Simulation summary

We ran r²SCAN+SOC on SrCuGa$_2$Al (No. 119) and found that its volume of the unit cell (Z = 2) is 197.0 Å³. We ran DFT-r2SCAN on Cd2SiGeO6 (R3) and found that its volume of the unit cell (hexagonal axes) is 327.2 Å³ and its number of formula units Z is 3. We ran DFT-r2SCAN on ScZrO$_2$ (No. 166) and found that its volume of the unit cell (hexagonal axes) is 174.7 Å³, its number of formula units Z is 3 and its volume per atom is 14.56 Å³. When thallium monochloride (No. 225) is calculated with DFT-r2SCAN, the volume of the unit cell (Z = 4) is 266.6 Å³ and the volume per atom is 33.32 Å³. When CsSc21B24Sb6N6 (P-62m) is calculated with DFT-r2SCAN, the volume of the unit cell (Z = 1) is 810.8 Å³. When NiAuAg$_4$ (No. 123) is calculated with DFT-r2SCAN, the volume of the unit cell is 114.2 Å³, the number of formula units Z is 1 and the volume per atom is 19.03 Å³. When LiRuCl$_6$ (No. 12) is calculated with r²SCAN+rVV10, the volume of the unit cell is 359.7 Å³ and the number of formula units Z is 2. When GaAlSe$_3$ (No. 9) is calculated with DFT-PBEsol, the volume of the unit cell is 491.6 Å³, the number of atoms in the cell is 20 and the volume per atom is 24.58 Å³.